DFT results

| compound | space group | system | functional | remark | result |
|---|---|---|---|---|---|
| NbTaFeP (Nb content 50%) | Pnma | random alloy | r²SCAN | - | formation energy from the elements -0.8 eV/atom |
| C16H30N4O2S2 | P-1 | - | r2SCAN+rVV10 | - | unsigned quadrupole coupling constant (QCC) of S 33.4 MHz; frequency of the uppermost S NQR line 19.2 MHz |
| Al0.5Mg0.5O1.07N0.12/4H-SiC interface | - | - | r²SCAN | a learned potential made the glass | dielectric film density 2.844 g cm⁻³; electronic contribution to the insulator's dielectric constant 2.857 |
| Y2TiZnAs2O2 | P-4m2 | - | r²SCAN | - | number of 4d electrons per yttrium atom in filled states 1.4; mean energy of the filled yttrium 4d states measured from the Fermi level -5.05 eV; number of 3d electrons per titanium atom in filled states 3.0; mean energy of the filled titanium 3d states measured from the Fermi level -2.17 eV; number of 3d electrons per zinc atom in filled states 9.9; mean energy of the filled zinc 3d states measured from the Fermi level -8.35 eV |
| boron nitride | F-43m | vacancy–Be complex (Vac_N–Be_B) | r²SCAN | Be_B–v_N(-2) has rearranged away from the named sites | trap level E_t − E_v (-2/-1) 4.83 eV |
| CdAl4As4Se | R3m | - | GW (G0W0 from r2SCAN) | - | calculated smallest direct gap 2.62 eV; quasi-particle pole strength at the valence band top 0.78; quasiparticle renormalization factor Z at the CBM 0.80; calculated band gap including spin-orbit coupling 2.53 eV; calculated smallest direct gap including spin–orbit coupling (SOC) 2.53 eV |
| Ga8B4AsPSb10 | Cm | - | r²SCAN | - | mean atomic volume 24 A^3/atom |
| Ni0.625Cr0.375O | Fm-3m | random alloy | r2SCAN+U | The cell didn't keep the structure that is given, since it was strained by 9%, so its values are those of a distorted form | average length of the nickel–oxygen bonds in this structure 2.14 Å; average length of the chromium–oxygen bonds in this structure 2.22 Å |